Ga2Ni4Sc [Fmmm]; r2SCAN meta-GGA; energy above the hull (EAH) 95 meV per atom; cohesion energy 4.45 eV/atom; density of states at the Fermi energy 0.76 per eV per atom; unrenormalised electronic heat capacity coefficient 12.46 mJ/(mol K²); theoretical density 7.70 g/cc
Bi3MgSc5 [P6_3/mcm]; r2SCAN meta-GGA; energy above the hull (EAH) 109 meV per atom; cohesion energy 3.71 eV/atom; density of states at the Fermi energy 0.67 per eV per atom; unrenormalised electronic heat capacity coefficient 14.22 mJ/(mol K²); theoretical density 6.83 g/cc; ΔHf (incl. SOC) -0.489 eV/atom